Simulation summary

At the r²SCAN+U level, Ti4Cr3Li11O18 (C2/m, monoclinic) shows a cell volume V of 635.0 Å³ and a number of formula units Z of 2.

According to LDA, BiGaS2 (C2/c, monoclinic) has a cell volume V of 354.0 Å³ and a number of formula units Z of 4.

According to r²SCAN, oP10-iron tetraboride has a cell volume V of 71.10 Å³ and a number of atoms in the cell of 10.

According to r²SCAN, K2Si2O5 (Cccm) has a cell volume V of 595.8 Å³ and a number of formula units Z of 4.

According to HSE06+D3, CuAgTl2F6 (Fm-3m, cubic) has a cell volume V (Z = 4) of 629.6 Å³.

According to PBEsol, Ni5PdTe6Se2 (R3m, rhombohedral) has a cell volume V (hexagonal axes, Z = 3) of 862.5 Å³.

At the r²SCAN level, RuMgLaSrO6 (Pc, monoclinic) shows a cell volume V of 245.0 Å³ and a number of formula units Z of 2.

According to r²SCAN+rVV10, InBiPb2S5 (Cmc2_1, orthorhombic) has a cell volume V of 889.6 Å³ and a number of atoms in the cell of 36.

At the PBEsol level, Cu3Co4Ru (Pmmm, orthorhombic) shows a cell volume V of 89.73 Å³ and a number of atoms in the cell of 8.

At the LAK level, Nb2CuSb3 (P-4m2, tetragonal) shows a cell volume V (Z = 1) of 123.7 Å³.

At the r²SCAN+rVV10 level, Cm2Br3 (C2/m, monoclinic) shows a cell volume V (20 atoms) of 612.8 Å³.

At the r²SCAN level, Al2Ga2NAs3 (P-4m2, tetragonal) shows a cell volume V of 155.9 Å³, a number of formula units Z of 1 and a volume per atom of 19.49 Å³.

According to PET-OMAD-S+D3(BJ) (machine-learned potential), Xe (P63/mmc) has a cell volume V (2 atoms) of 110.1 Å³ and a volume per atom of 55.06 Å³.

According to PBEsol, ZnCu2O4 (I4_1/amd, tetragonal) has a cell volume V of 304.9 Å³, a number of formula units Z of 4 and a volume per atom of 10.89 Å³.

According to PBEsol, In2GeSiO7 (Cm) has a cell volume V of 273.8 Å³, a number of atoms in the cell of 22 and a volume per atom of 12.45 Å³.

According to r²SCAN, Mn2SnGe (P21/m) has a cell volume V (80 atoms) of 1439 Å³.

According to r²SCAN, gallium(II) selenide (F-43m, cubic) has a cell volume V (Z = 4) of 227.5 Å³.

According to MACE-MPA-0 (machine-learned potential), β-B2O3 (Cmc21) has a cell volume V (Z = 4) of 151.6 Å³ and a volume per atom of 7.582 Å³.

According to r²SCAN, SrCa2Ga3 (P4/mmm) has a cell volume V of 155.1 Å³, a number of formula units Z of 1 and a volume per atom of 25.86 Å³.

According to PET-OMat-S (machine-learned potential), Ag5RhMo2 (Amm2, orthorhombic) has a cell volume V (Z = 2) of 270.9 Å³.

At the PET-OMAD-S (machine-learned potential) level, L12 Pd3Y (Pm-3m, cubic) shows a cell volume V of 66.71 Å³ and a number of formula units Z of 1.

According to r²SCAN+rVV10, SnZrSr2O6 (Fm-3m, cubic) has a cell volume V of 549.7 Å³ and a number of formula units Z of 4.

At the MS2 level, ordered Hf0.5Zr0.5O2 (Cmmm, orthorhombic) shows a cell volume V of 151.0 Å³, a number of atoms in the cell of 12 and a volume per atom of 12.59 Å³.

At the r²SCAN level, Pd3LuB (Pm-3m, cubic) shows a cell volume V (5 atoms) of 76.95 Å³ and a volume per atom of 15.39 Å³.

At the r²SCAN level, Ca2Cs2AsSb (P4mm, tetragonal) shows a cell volume V of 242.2 Å³ and a number of atoms in the cell of 6.

At the PET-MAD-S 1.6 (machine-learned potential) level, Mo4Ge3Sn (R3m, rhombohedral) shows a cell volume V (hexagonal axes) of 426.9 Å³ and a number of formula units Z of 3.

At the r²SCAN level, Sc18C2O6N9H (Pmmm, orthorhombic) shows a cell volume V (Z = 1) of 411.1 Å³ and a volume per atom of 11.42 Å³.

At the PET-OMat-S (machine-learned potential) level, CsCl-type ZnLa (Pm-3m, cubic) shows a cell volume V of 53.13 Å³ and a number of formula units Z of 1.

At the r²SCAN level, manganese mononitride (F-43m, cubic) shows a cell volume V of 87.76 Å³ and a number of formula units Z of 4.

According to PBEsol, Ga3ScO6 (Cm, monoclinic) has a cell volume V of 211.8 Å³ and a number of atoms in the cell of 20.

According to PBE, Pt3Mn2 (I4/mmm, tetragonal) has a cell volume V (Z = 2) of 147.7 Å³.

According to PET-MAD-S 1.6+D3(BJ) (machine-learned potential), ordered Mg0.5Zn0.5O (C2/m, monoclinic) has a cell volume V of 300.0 Å³ and a number of atoms in the cell of 32.